DFT results

When the hafnium tin oxide Hf5Sn7O24 (P2, no. 3) is calculated with r²SCAN+rVV10, the volume of the conventional unit cell (Z = 1) is 429.8 Å³.